Computed values

Rb3HoAs2O8 (#164)
functional: r2SCAN
enthalpy of formation: -2.22 eV/atom

CdMg2Se3 (#36)
functional: r2SCAN+rVV10
enthalpy of formation: -1.21 eV/atom